Calculations on Pmc21 AlInN2(010) [wurtzite (10-10)] covered by P63/mmc Ru(10-11) with r²SCAN+rVV10 yield a shortest nearest-neighbour distance across the interface of 2.24 Å and an interface dipole potential step ΔV of 1.04 eV.
Calculations on F-43m ZnS(111)B covered by R-3m PdCoO2(0001), coincidence cell 2 with r²SCAN+rVV10 yield a shortest nearest-neighbour distance across the interface of 2.32 Å and an interface dipole potential step ΔV of -1.46 eV.
With r²SCAN+rVV10, we obtain for Pmc21 AlInN2(010) [wurtzite (10-10)] covered by I4/mmm TiAl3(112) a shortest nearest-neighbour distance across the interface of 1.97 Å and an interface dipole potential step ΔV of 0.394 eV.
Calculations on Fm-3m TiN(100) on Cmc21 BaMgF4(010), fit 2 with r²SCAN+rVV10 yield a shortest nearest-neighbour distance across the interface of 2.34 Å and an interface dipole potential step ΔV of 0.334 eV.
Calculations on Cc BiScO3(010) covered by C2/c MgGeO3(010) with r²SCAN+rVV10 yield a shortest nearest-neighbour distance across the interface of 1.76 Å.
With r²SCAN+rVV10, we obtain for P6/mmm AlB2(0001) on Pnma PbCl2(001) a shortest nearest-neighbour distance across the interface of 3.00 Å and an interface dipole potential step ΔV of 0.12 eV.
Calculations on Fd-3m ZnGa2O4(100) covered by P4/mmm CoPt(001) with r²SCAN+rVV10 yield a shortest nearest-neighbour distance across the interface of 1.86 Å and an interface dipole potential step ΔV of -0.926 eV.
Calculations on I4/m Ti5Se4(100) on Fm-3m BaS(100) with r²SCAN+rVV10 yield a shortest nearest-neighbour distance across the interface of 2.49 Å and an interface dipole potential step ΔV of 1.14 eV.
With r²SCAN+rVV10, we obtain for P63/mmc Ru(10-10) on Pm-3m BaSnO3(100) a shortest nearest-neighbour distance across the interface of 2.15 Å and an interface dipole potential step ΔV of 0.588 eV.
Calculations on P63mc BeO(0001)A covered by Pm-3m TiIr3(111) with r²SCAN+rVV10 yield a shortest nearest-neighbour distance across the interface of 1.94 Å and an interface dipole potential step ΔV of 0.14 eV.
Calculations on P63/mcm Zr5Al3C(10-10) on Pa-3 FeS2(100) with r²SCAN+rVV10 yield a shortest nearest-neighbour distance across the interface of 2.24 Å and an interface dipole potential step ΔV of 0.09 eV.
With r²SCAN+rVV10, we obtain for Pm-3m ErMg(110) on I222 Ag2BaSnS4(100) a shortest nearest-neighbour distance across the interface of 2.48 Å and an interface dipole potential step ΔV of -0.599 eV.
With r²SCAN+rVV10, we obtain for P42/mnm TiO2(100) covered by Pnma Ni2Si(001) a shortest nearest-neighbour distance across the interface of 1.67 Å and an interface dipole potential step ΔV of -0.48 eV.
Calculations on I4/mcm Ir3Si(001) covered by I41md NbAs(001) with r²SCAN+rVV10 yield a shortest nearest-neighbour distance across the interface of 2.59 Å and a Φ(NbAs) − Φ(Ir3Si) of -0.95 eV.
Calculations on Cmcm CaPtO3(001) on Fm-3m SrTe(100) with r²SCAN+rVV10 yield a shortest nearest-neighbour distance across the interface of 2.35 Å.
Calculations on P6/mmm VB2(10-11) on R-3m Bi2Te2Se(0001) with r²SCAN+rVV10 yield a shortest nearest-neighbour distance across the interface of 2.58 Å.